Simulation summary

Crystal & Symmetry & Case & Functional & Third- to second-order force ratio F$_{3}$/F$_{2}$ in percent at classical thermal displacements & Percentage share of four-phonon interactions in the scattering of heat-conducting phonons & Tunnelling contribution as a percentage of thermal conductivity \\
\hline
ScBiO$_{4}$ & No. 65 & at 300 K & DFT (r2SCAN) & 15 & 4 & 1 \\